{"compound": "Ti3Si", "space_group": "P42/n", "method": "r2SCAN", "vibrational entropy S_vib at T = 50 K [J/(mol K)]": 4.4, "vibrational entropy S_vib at T = 100 K [J/(mol K)]": 23.6, "vibrational entropy S_vib at T = 200 K [J/(mol K)]": 67.2, "vibrational entropy S_vib at T = 298 K [J/(mol K)]": 100.8, "vibrational entropy S_vib at T = 600 K [J/(mol K)]": 166.0, "vibrational entropy S_vib at T = 1000 K [J/(mol K)]": 216.0}
{"compound": "Mn4MoTa5", "space_group": "P4/mmm", "method": "r2SCAN", "convex hull distance ΔE_hull [meV/atom]": 37, "cohesive energy [eV/atom]": 5.94, "D(E_F) [per eV per atom]": 0.52, "bare Sommerfeld coefficient [mJ/(mol K²)]": 12.3, "ρ_calc [g/cm^3]": 13.83, "DFT+SOC formation energy [eV/atom]": -0.120}
{"compound": "Mg5Ag3In", "space_group": "P63/mcm", "method": "r2SCAN", "convex hull distance ΔE_hull [meV/atom]": 64, "cohesive energy [eV/atom]": 2.29, "D(E_F) [per eV per atom]": 0.27, "bare Sommerfeld coefficient [mJ/(mol K²)]": 5.67, "ρ_calc [g/cm^3]": 5.26}
{"compound": "Co9Ti2Zr", "space_group": "R-3m", "method": "r2SCAN", "convex hull distance ΔE_hull [meV/atom]": 50, "cohesive energy [eV/atom]": 4.96, "D(E_F) [per eV per atom]": 1.04, "bare Sommerfeld coefficient [mJ/(mol K²)]": 29.3, "ρ_calc [g/cm^3]": 7.89}
{"compound": "CoYSm", "space_group": "Immm", "system": "+1% isotropic strain within the (100) plane", "method": "PBEsol+DMFT", "electronic specific heat coefficient C_el/T [mJ/(mol K²)]": 9.870}
{"compound": "CaScNi2As2", "space_group": "P-3m1", "method": "PBEsol+DMFT", "electronic specific heat coefficient C_el/T [mJ/(mol K²)]": 9.120}
{"compound": "La4N2S3", "space_group": "C2/c", "method": "r2SCAN", "vibrational entropy S_vib at T = 50 K [J/(mol K)]": 29.7, "vibrational entropy S_vib at T = 100 K [J/(mol K)]": 93.6, "vibrational entropy S_vib at T = 200 K [J/(mol K)]": 201.6, "vibrational entropy S_vib at T = 298 K [J/(mol K)]": 278.1, "vibrational entropy S_vib at T = 600 K [J/(mol K)]": 426.6, "vibrational entropy S_vib at T = 1000 K [J/(mol K)]": 539.1}
{"compound": "La2PdPtAl2", "space_group": "Pmc21", "method": "r2SCAN", "convex hull distance ΔE_hull [meV/atom]": 0.0, "cohesive energy [eV/atom]": 5.12, "D(E_F) [per eV per atom]": 0.38, "bare Sommerfeld coefficient [mJ/(mol K²)]": 5.46, "ρ_calc [g/cm^3]": 8.01, "DFT+SOC formation energy [eV/atom]": -0.976}
{"compound": "L12 Co3Ti", "system": "-1.5% isotropic strain within the (110) plane", "method": "PBEsol+DMFT", "electronic specific heat coefficient C_el/T [mJ/(mol K²)]": 21.096}
{"compound": "Cr5B2P", "space_group": "I4/mcm", "method": "r2SCAN", "convex hull distance ΔE_hull [meV/atom]": 11, "cohesive energy [eV/atom]": 4.50, "D(E_F) [per eV per atom]": 0.65, "bare Sommerfeld coefficient [mJ/(mol K²)]": 12.24, "ρ_calc [g/cm^3]": 6.45}
{"compound": "ZnTiLa2As2O2", "space_group": "P-4m2", "method": "r2SCAN", "convex hull distance ΔE_hull [meV/atom]": 94, "cohesive energy [eV/atom]": 5.31, "D(E_F) [per eV per atom]": 0.48, "bare Sommerfeld coefficient [mJ/(mol K²)]": 9.04, "ρ_calc [g/cm^3]": 6.15}
{"compound": "Hf4ZnN2S", "space_group": "P-6m2", "method": "r2SCAN", "convex hull distance ΔE_hull [meV/atom]": 113, "cohesive energy [eV/atom]": 6.29, "D(E_F) [per eV per atom]": 0.29, "bare Sommerfeld coefficient [mJ/(mol K²)]": 5.52, "ρ_calc [g/cm^3]": 11.72, "DFT+SOC formation energy [eV/atom]": -1.354}
{"compound": "Co2Ag2In3Sb3", "space_group": "P3m1", "system": "constrained to the In3Cu2Co2Sb3 lattice", "method": "PBEsol+DMFT", "electronic specific heat coefficient C_el/T [mJ/(mol K²)]": 12.31}
{"compound": "Ti4O", "space_group": "Pm-3m", "method": "PBEsol+DMFT", "electronic specific heat coefficient C_el/T [mJ/(mol K²)]": 11.245}
{"compound": "Ru2SrP2", "space_group": "I4/mmm", "method": "PBEsol+DMFT", "electronic specific heat coefficient C_el/T [mJ/(mol K²)]": 4.060}
{"compound": "germania (GeO2)", "space_group": "I-42d", "method": "r2SCAN", "vibrational entropy S_vib at T = 50 K [J/(mol K)]": 6.0, "vibrational entropy S_vib at T = 100 K [J/(mol K)]": 16.8, "vibrational entropy S_vib at T = 200 K [J/(mol K)]": 39.0, "vibrational entropy S_vib at T = 298 K [J/(mol K)]": 57.6, "vibrational entropy S_vib at T = 600 K [J/(mol K)]": 99.6, "vibrational entropy S_vib at T = 1000 K [J/(mol K)]": 135.0, "expt.": "GeO2 (tetragonal, P42/mnm): standard entropy 9.5 cal/(mol K) (298 K)"}
{"compound": "CuNi4CoWMo", "space_group": "I4mm", "method": "PBEsol+DMFT", "electronic specific heat coefficient C_el/T [mJ/(mol K²)]": 52.072}
{"compound": "β1-ZnPd", "method": "r2SCAN", "convex hull distance ΔE_hull [meV/atom]": 9, "cohesive energy [eV/atom]": 3.37, "D(E_F) [per eV per atom]": 0.29, "bare Sommerfeld coefficient [mJ/(mol K²)]": 1.36, "ρ_calc [g/cm^3]": 10.24}
{"compound": "AlW", "space_group": "P4/nmm", "method": "r2SCAN", "lowest zone-centre optic mode frequency (negative when imaginary) [1/cm]": 152.2, "direction-averaged CLTE at 300 K [ppm/K]": 6.491, "Grüneisen constant γ at 300 K": 1.576, "heat capacity at 300 K under constant pressure [J/(mol K)]": 45.98, "entropy at 298.15 K [J/(mol K)]": 54.42}
{"compound": "Sn2Ag2Sr", "space_group": "I4/mmm", "method": "r2SCAN", "convex hull distance ΔE_hull [meV/atom]": 95, "cohesive energy [eV/atom]": 3.10, "D(E_F) [per eV per atom]": 0.40, "bare Sommerfeld coefficient [mJ/(mol K²)]": 4.70, "ρ_calc [g/cm^3]": 6.96, "DFT+SOC formation energy [eV/atom]": -0.285}
{"compound": "AlMnZr", "space_group": "Imma", "method": "r2SCAN", "cohesive energy [eV/atom]": 4.59, "D(E_F) [per eV per atom]": 0.68, "bare Sommerfeld coefficient [mJ/(mol K²)]": 4.77, "ρ_calc [g/cm^3]": 5.51}
{"compound": "CoNiScGe", "space_group": "F-43m", "system": "under 15 GPa", "method": "PBEsol+DMFT", "electronic specific heat coefficient C_el/T [mJ/(mol K²)]": 12.076}
{"compound": "MnGe2", "space_group": "C2/m", "method": "r2SCAN", "convex hull distance ΔE_hull [meV/atom]": 203, "cohesive energy [eV/atom]": 3.56, "D(E_F) [per eV per atom]": 0.51, "bare Sommerfeld coefficient [mJ/(mol K²)]": 3.63, "ρ_calc [g/cm^3]": 6.82}
{"compound": "A15 Nb3Si", "space_group": "Pm-3n", "system": "+1% biaxial strain in the (001) plane", "method": "PBEsol+DMFT", "electronic specific heat coefficient C_el/T [mJ/(mol K²)]": 14.600, "expt.": "unstrained Nb3Si (A15, Pm-3n): Sommerfeld coefficient 24 mJ/(mol K²)"}
{"compound": "CuTi4O2", "space_group": "Cmcm", "method": "r2SCAN", "convex hull distance ΔE_hull [meV/atom]": 50, "cohesive energy [eV/atom]": 5.71, "D(E_F) [per eV per atom]": 0.55, "bare Sommerfeld coefficient [mJ/(mol K²)]": 9.10, "ρ_calc [g/cm^3]": 5.69}
{"compound": "PtV8Nb3", "space_group": "R3m", "method": "r2SCAN", "convex hull distance ΔE_hull [meV/atom]": 92, "cohesive energy [eV/atom]": 5.32, "D(E_F) [per eV per atom]": 0.93, "bare Sommerfeld coefficient [mJ/(mol K²)]": 26.3, "ρ_calc [g/cm^3]": 8.29, "DFT+SOC formation energy [eV/atom]": -0.129}
{"compound": "SnFeLa4", "space_group": "P-1", "method": "r2SCAN", "convex hull distance ΔE_hull [meV/atom]": 95, "cohesive energy [eV/atom]": 4.22, "D(E_F) [per eV per atom]": 0.72, "bare Sommerfeld coefficient [mJ/(mol K²)]": 10.26, "ρ_calc [g/cm^3]": 6.44, "DFT+SOC formation energy [eV/atom]": -0.277}
{"compound": "amorphous Sb36Te39Se25", "method": "r2SCAN+rVV10", "remark": "a learned potential made the glass", "vibrational entropy S_vib at 300 K [k_B per atom]": 5.85, "zero-point energy (ZPE) [meV/atom]": 18.5}
{"compound": "SnNi2Ti2Sb", "space_group": "I-42d", "method": "r2SCAN", "vibrational entropy S_vib at T = 50 K [J/(mol K)]": 12.0, "vibrational entropy S_vib at T = 100 K [J/(mol K)]": 51.6, "vibrational entropy S_vib at T = 200 K [J/(mol K)]": 127.8, "vibrational entropy S_vib at T = 298 K [J/(mol K)]": 181.2, "vibrational entropy S_vib at T = 600 K [J/(mol K)]": 282.0, "vibrational entropy S_vib at T = 1000 K [J/(mol K)]": 357.6}
{"compound": "tetragonal chromium monoboride (CrB)", "space_group": "I41/amd", "system": "under 5 GPa", "method": "PBEsol+DMFT", "electronic specific heat coefficient C_el/T [mJ/(mol K²)]": 2.892}
{"compound": "ZnCo2Zr", "space_group": "Fm-3m", "method": "PBEsol+DMFT", "electronic specific heat coefficient C_el/T [mJ/(mol K²)]": 3.212}
{"compound": "Ni2Co", "space_group": "Immm", "method": "r2SCAN", "vibrational entropy S_vib at T = 50 K [J/(mol K)]": 3.0, "vibrational entropy S_vib at T = 100 K [J/(mol K)]": 18.3, "vibrational entropy S_vib at T = 200 K [J/(mol K)]": 53.7, "vibrational entropy S_vib at T = 298 K [J/(mol K)]": 79.8, "vibrational entropy S_vib at T = 600 K [J/(mol K)]": 129.6, "vibrational entropy S_vib at T = 1000 K [J/(mol K)]": 167.4}